Simulation summary

r2SCAN with HSE06 band edges predicts that the Al_Ti defect in monoclinic ordered Hf0.5Ti0.5O2 (P2/c, #13) has a charge-state transition level (+/0) under the CBM of 4.08 eV, a charge-state transition level (0/-) referenced to the VBM of 0.97 eV and a charge-state transition level (0/-) under the CBM of 3.86 eV.
r2SCAN+rVV10 predicts that trigonal Ca3Te2Se (P-3m1, #164) has a C11 of 82.4 GPa, a C12 of 23.0 GPa, a C13 of 29.8 GPa, a C33 of 76.0 GPa, a C44 of 37.3 GPa and a C14 of 9.2 GPa.
When MgSe (zinc blende, F-43m) is measured, the band gap is 4.05 eV (300 K). DFT-HSE06 gives rhombohedral MgSe (R3m, #160) a calculated band gap of 3.63 eV.
DFT-r2SCAN gives the Nb_Hf defect in tetragonal HfZr2Ru3 (P4/mmm, #123) (1 in 4) a near-Fermi-level density of states (DOS, window half-width ≈ 0.4 eV) of 0.392 states/eV per atom.
DFT-r2SCAN gives cubic Y12Ni6P (Im-3, #204) a plasma frequency of 1.56 eV, a root mean square (RMS) electron velocity on the Fermi surface of 1.41 ×10⁵ m/s and a product of resistivity and mean free path of 31.0 ×10⁻¹⁶ Ω m².
r2SCAN+U predicts that monoclinic Ca2NbVO6 (P2_1/c, #14) has a ΔE_f of -3.17 eV atom⁻¹.
r2SCAN+rVV10 predicts that cubic Ni6BSn2 (Fm-3m, #225) has a near-Fermi-level density of states (DOS, window half-width ≈ 0.2 eV) of 0.618 states/eV per atom.
r2SCAN+U gives tetragonal CoMnAlO4 (P4_122, #91) a ΔE_f of -2.25 eV atom⁻¹.
DFT-r2SCAN predicts that Hf3Zn3N (Fd-3m) (at 600 K) has a third-order force as a percentage of the second-order force for classical thermal displacements of 20, a four-phonon scattering as a percentage of all scattering of heat-carrying phonons of 10 and a percentage of lattice thermal conductivity from wave-like tunnelling of 13.
In experiments on EuRu4Sb12 (Im-3), the band gap is 0 eV (filled skutterudite, a metal, no gap). DFT-r2SCAN predicts that skutterudite EuRu4Sb12 has a calculated E_g (with SOC) of 0.00 eV.
DFT-HSE06 gives C22H16N2O14 (P-1) a calculated smallest valence-to-conduction band separation at the same k-point of 3.86 eV and a calculated E_g (with SOC) of 3.86 eV.
DFT-r2SCAN predicts that orthorhombic Ti3Ir2NiZn2Si (Amm2, #38) has a ΔE_f of -0.70 eV atom⁻¹.
r2SCAN+rVV10 predicts that rhombohedral NaAg2AcCl6 (R3, #146) has a chlorine 3p band centre (filled states only, valence band top at zero) of -2.85 eV.
r2SCAN and r2SCAN+rVV10 gives orthorhombic GeNF (Cmc2_1, #36) an ε(0) of 6.8.
DFT-r2SCAN predicts that monoclinic Sn4Zr4CN (C2/m, #12) has a near-Fermi-level density of states (DOS, window half-width ≈ 0.2 eV) of 0.771 states/eV per atom.
DFT-r2SCAN predicts that orthorhombic Mg5Zn6 (Cmmm, #65) has a shear modulus of elasticity of 37.3 GPa, an E of 92.6 GPa, a Poisson's coefficient ν of 0.24, a mass density of 4.45 g/cm^3, a hydrostatic bulk modulus of 57.8 GPa and a universal elastic anisotropy index of 0.79.
r2SCAN with HSE06 band edges predicts that the F_O defect in tetragonal CaAg2O4 (I4_1/a, #88) (remark: further charges may be stable) has an unpaired electron count at charge +1 of 0.00 and an unpaired electron count at charge 0 of 1.
DFT-r2SCAN gives orthorhombic Mg5Rh6Ge (Immm, #71) a spectral reflectance R(λ) at 450 nm of 50 %, a spectral reflectance R(λ) at 550 nm of 51 %, a spectral reflectance R(λ) at 633 nm of 57 % and a spectral reflectance R(λ) at 650 nm of 56 %.
r2SCAN+rVV10 predicts that tetragonal ordered Cs0.5Rb1.5Te (P-4m2, #115) has an energy above the ground-state hull of 28 meV/atom, a crystal binding energy relative to isolated atoms of 2.57 eV atom⁻¹, a mass density of 3.39 g/cm^3 and a formation energy per atom including spin-orbit coupling of -1.191 eV atom⁻¹.
DFT-HSE06 gives the Hg_Te defect in trigonal HgTe (P3_221, #154) a charge-state transition level (0/2-) referenced to the VBM of 0.91 eV and a charge-state transition level (0/2-) under the CBM of 0.05 eV.
DFT-r2SCAN gives orthorhombic Dy2ReB6 (Pbam, #55) a D(E_F) with spin-orbit interaction of 0.18 per eV per atom.
DFT-HSE06 gives trigonal Si3Ge2Sn (P3m1, #156) (remark: doubtful: it includes the strain energy of another functional's geometry) a ΔE_f of 0.10 eV atom⁻¹.
r2SCAN+U gives monoclinic CeAsO3 (P2_1/m, #11) an opposite-spin valence band edge below the VBM of 1.15 eV and an onset of opposite-spin states above the bottom of the conduction band of 0.23 eV.
r2SCAN+U gives Cs3Cu2F7 (I4/mmm) a mean net atomic charge of Cs from Bader analysis of 0.91 e, a mean net atomic charge of Cu from Bader analysis of 1.44 e and a mean net atomic charge of F from Bader analysis of -0.80 e.
DFT-r2SCAN gives LaPd2Zn2 (C2/m) a perceptual lightness L* of 78, an a* of 8, a CIELAB b* (+ yellow, − blue) of 6 and a C* of 10.
the RPA on the volume (on r2SCAN's orbitals) gives rhombohedral ordered Hf0.5Ti0.5C (R-3m, #166) a RPA equilibrium volume of 11.29 Å³/atom.
DFT-r2SCAN predicts that hexagonal Zr6CoAu2 (P-62m, #189) has a plasma frequency of 3.12 eV, a root mean square (RMS) electron velocity on the Fermi surface of 2.32 ×10⁵ m/s, a product of resistivity and mean free path of 13.0 ×10⁻¹⁶ Ω m², an ω_p,min of 2.36 eV, an ω_p,max of 4.24 eV and a product of bulk resistivity and mean free path (ρ_0λ) along the optimal axis of 7.35 ×10⁻¹⁶ Ω m².
DFT-r2SCAN predicts that a (110)-oriented cubic BaSrPdAg surface (F-43m, #216) (16.2 Å film) has an average nearest-neighbor distance ⟨d_NN⟩ of 3.157 angstrom, a slab thickness d between the centres of the outermost atoms of 14.46 angstrom and a smallest interatomic separation of 3.009 angstrom.
DD-RSH-CAM gives trigonal Ba3Se2Te (P-3m1, #164) a calculated band gap of 2.88 eV.
DFT-HSE06 gives hexagonal K6CoS4 (P6_3mc, #186) a calculated band gap of 2.90 eV.
Eliashberg theory (on r2SCAN's linear response, with PBEsol's spin-orbit correction) gives LaAu2Zn3 (P6/mmm) a r2SCAN superconducting coherence length in the clean limit, including any spin-orbit correction of 64 nm, an electron–phonon coupling constant times mean square phonon energy (r2SCAN, including any spin–orbit correction) of 87 meV² and a r2SCAN logarithmically averaged phonon energy ħω_log, with the spin-orbit coupling correction if any of 7.9 meV.
r2SCAN with HSE06 band edges gives ScRe2 on top of 6H-SiC(0001) (remark: this method failed its lab check) an electron Schottky barrier of 0.63 eV and a hole Schottky barrier of 2.28 eV.